With HSE12s, we obtain for ZnPbCdMgSe₄ (space group I4̄) (uniaxial strain ∥ [110]: +2%, transverse dimensions constant) a calculated band gap of 1.9 eV.